We ran r2SCAN on AgZn2AlSe4 (space group I-42m) and found that its cell volume (16 atoms) is 378.1 Å³.
When PdP2 (space group C2/c) is calculated with r2SCAN, the cell volume (Z = 12) is 613.1 Å³.
We ran SevenNet-l3i5 (machine-learned potential) on LaRu2B2 (space group Fddd) and found that its cell volume (40 atoms) is 611.8 Å³.
We ran LDA on V6CoPd (space group Pm-3) and found that its cell volume (8 atoms) is 99.41 Å³.
We ran HSEsol on Cs16TlAg7Nd8Br48 (space group Fm-3m) and found that its cell volume is 11810 Å³ and its number of formula units Z is 4.
We ran EAM (force field) on FeCoNi (space group Imm2) and found that its cell volume (6 atoms) is 67.20 Å³.
We ran MS1 on SrGaAlTe4 (space group P4/nbm) and found that its cell volume (Z = 2) is 475.3 Å³ and its volume per atom is 33.95 Å³.
We ran MACE-MPA-0 (machine-learned potential) on Ta2HfNbCo6Al2 (space group P3m1) and found that its cell volume (12 atoms) is 161.6 Å³.
We ran r2SCAN on TiRu3B2 (space group Pnma) and found that its cell volume is 805.7 Å³ and its number of formula units Z is 12.
We ran r2SCAN on Ag2Au (space group Immm) and found that its cell volume (Z = 2) is 104.1 Å³.
When NaAgY2S4 (space group P2/m) is calculated with r2SCAN, the cell volume (Z = 1) is 176.1 Å³.
When platinum tetrafluoride (space group Fdd2) is calculated with SevenNet-l3i5+D3(BJ) (machine-learned potential), the cell volume is 525.7 Å³, the number of atoms in the cell is 40 and the volume per atom is 13.14 Å³.